Simulation summary

CaB₂C₆ (Fmm2) | AFQMC on cohesion (against r2SCAN) | correction by AFQMC to the cohesive energy -0.16 eV per atom
layered RhLiO₂ | AFQMC on cohesion (against r2SCAN) | correction by AFQMC to the cohesive energy 0.07 eV per atom
SiPN₃ (P2₁) | AFQMC on cohesion (against r2SCAN) | correction by AFQMC to the cohesive energy 0.05 eV per atom